r2SCAN+rVV10 predicts that BaAu2GeSeS3 in P1 has a mean atomic volume of 25.4 Å³/atom.

HSE06+D3(BJ) gives PuBr3-type neodymium(III) bromide a net spin moment of 0.75 μB/atom.

SevenNet-l3i5 (machine-learned potential) gives Au3BiO6 in Cmmm an E_f of -0.27 eV/atom.

r2SCAN predicts that the (001) surface of U2RhIn8 in P4/mmm (ending in 2 In over UIn) has a WF of 4.23 eV.

r2SCAN gives Zr5Ge3P in P63/mcm a zirconium 4d occupation number per atom of 3.1, a band center ε_4d − EF of occupied Zr states of -2.15 eV, a germanium 4s occupation number per atom of 1.4, a band center ε_4s − EF of occupied Ge states of -8.81 eV, a germanium 4p occupation number per atom of 3.0 and a band center ε_4p − EF of occupied Ge states of -2.68 eV.

r2SCAN gives RhTi4S8 in C2/m a 4d-projected local density of states at the Fermi level per eV per rhodium atom of 1.11, a 3d-projected local density of states at the Fermi level per eV per titanium atom of 0.87 and a 3p-projected local density of states at the Fermi level per eV per sulfur atom of 0.13.

PBEsol gives As2SeOBr2 in Pm an effective mass of electrons of 0.47 m0.

r2SCAN+U+rVV10 predicts that RbCoRuCl6 in C2 has an E above hull of 50 meV/atom and a density of 3.11 g/cm³.

r2SCAN+rVV10 predicts that Cs2BeZrSe4 in Fddd has a mean Bader atomic volume of cesium of 40.7 Å³, a mean Bader atomic volume of beryllium of 2.6 Å³, a mean Bader atomic volume of zirconium of 15.6 Å³ and a mean Bader atomic volume of selenium of 43.0 Å³.

r2SCAN + SOC predicts that C6H4Cu2N4S2 in P2_1/c (remark: The undoped crystal's own electrons and holes change the coefficient by 10 μV/K or more up to 10¹⁹ per cm³ at 900 K, and the second set's often at heavier doping and lower temperature too. Those values hang on the gap, and on giving electrons and holes the same relaxation time. r2SCAN usually makes a gap too narrow. HSE06 gives these bands a gap of 2.05 eV) has an intrinsic Seebeck coefficient along the direction of highest electrical conductivity at 600 K of 388 μV K⁻¹, an intrinsic Seebeck coefficient along the direction of highest electrical conductivity at 900 K of 347 μV K⁻¹, a 600 K undoped thermopower along the axis of second-highest σ of 924 μV K⁻¹ and a 900 K undoped thermopower along the axis of second-highest σ of 667 μV K⁻¹.

r2SCAN+rVV10 gives KNaS3 in Cmc2_1 an E above hull of 13 meV/atom, an E_coh of 3.15 eV/atom and a density of 2.13 g/cm³.

r2SCAN gives Ti2TaPd8 in C2/m a N(EF) of 0.46 per eV per atom.

r2SCAN+rVV10 gives Cu2Mg5Cd3I18 in P321 an E_f of -0.86 eV/atom.

r2SCAN+rVV10 gives calcium selenogallate in I422 an ab-plane effective electron mass of 0.36 m0 and an effective electron mass in the c direction of 0.29 m0.

r2SCAN gives VFe5Pt6 in Cmmm a N(EF) with SOC of 0.52 per eV per atom and an E_coh with spin-orbit coupling of 5.28 eV/atom.

HSE06 gives BaTiN2 in P4/nmm a calculated lowest direct bandgap of 1.99 eV and a bandgap calculated with spin–orbit coupling (SOC) of 1.74 eV.

HSE06 predicts that VMo2 in P-3m1 (remark: doubtful: it includes the strain energy of another functional's geometry) has an E_f of -0.12 eV/atom.

G0W0 from r2SCAN, before the exciton predicts that YAG (yttrium aluminum garnet) in Ia-3d has a one-shot GW bandgap before subtracting the exciton binding energy of 7.42 eV.

LDA predicts that Ca3MgCu2 in P4/mmm has a mean atomic volume of 23.0 Å³/atom.

r2SCAN gives Ba12Ag6In in Im-3 an E_coh of 2.54 eV/atom and a density of 4.95 g/cm³.

r2SCAN gives MgCdO2 in R3m (at 2 GPa) (remark: doubtful) a total (electronic + ionic) dielectric constant of 7.5.

HSE06 + SOC predicts that holes in HfO2 in P42/nmc has a thermoelectric power at 600 K and a carrier density of 1e+18 cm⁻³ of 860 μV K⁻¹, a thermoelectric power at 600 K and a carrier density of 1e+19 cm⁻³ of 662 μV K⁻¹, a thermoelectric power at 600 K and a carrier density of 1e+20 cm⁻³ of 464 μV K⁻¹ and a thermoelectric power at 600 K and a carrier density of 1e+21 cm⁻³ of 270 μV K⁻¹.

r2SCAN gives YTiSbO6 in P-31c (at 300 K) a lattice thermal conductivity of 8.1 W/m-K, a lattice thermal conductivity without isotope scattering of 8.1 W/m-K, a lattice thermal conductivity at a grain size of 100 nm of 5.3 W/m-K, a lattice thermal diffusivity αL of 3.3 mm²/s, a heat capacity at constant volume (Cv) of 2.47 MJ/(m³ K) and an anharmonic linewidth/frequency (heat-capacity-weighted, %) of 1.7.

r2SCAN predicts that AgAuSe4 in P2/c (at 600 K) has a lattice thermal conductivity of 0.71 W/m-K, a lattice thermal conductivity without isotope scattering of 0.71 W/m-K, a lattice thermal conductivity at a grain size of 100 nm of 0.58 W/m-K, a lattice thermal diffusivity αL of 0.41 mm²/s, a heat capacity at constant volume (Cv) of 1.71 MJ/(m³ K) and an anharmonic linewidth/frequency (heat-capacity-weighted, %) of 7.6.

r2SCAN+rVV10 gives cubic CoSi2 (110) on top of cubic CdTe (110) a closest atomic contact across the interface of 2.53 Å and a dipole-induced potential shift at the interface of 0.447 eV.

r2SCAN+rVV10 and r2SCAN gives WO(P2O7) in C2/m a Frohlich constant for electrons of 3.41, a polaron binding energy for electrons of 299 meV and an effective LO phonon energy ħω_LO of 84 meV.

r2SCAN predicts that K2CmF6 in Immm has a magnitude of the Cm spin magnetic moment with spin-orbit coupling of 5.38 Bohr magnetons and a net spin magnetisation including spin-orbit coupling of 5.83 μB per formula unit.

r2SCAN+rVV10 gives monoclinic TaSb2 (10-1) on top of orthorhombic MoO3 (100) a closest atomic contact across the interface of 2.01 Å and a dipole-induced potential shift at the interface of -1.79 eV.

r2SCAN+rVV10 gives M-antimony(III) oxyfluoride a me*[100] of 0.75 m0, an effective electron mass in the c direction of 0.79 m0 and an effective mass of electrons along the crystallographic b axis of 0.84 m0.

r2SCAN predicts that MgRu2O6 in P321 has an average phonon wavenumber of 402 cm⁻¹, a TD derived from the average phonon frequency of 772 K, a maximum phonon gap width Δω_max of 0 cm⁻¹, a ZPVE of 74.8 meV/atom and a specific isochoric heat capacity cv at T = 298 K of 0.506 J g⁻¹ K⁻¹.

r2SCAN gives La diffusing interstitially in bixbyite indium(III) oxide in Ia-3 (q = +3) a ΔEm for 3D migration of 2.27 eV.

HSEsol gives rhombohedral bismuth in R-3m a TD of 144 K. When Bi (R-3m) is measured, the Debye temperature is 120 K (approximate value).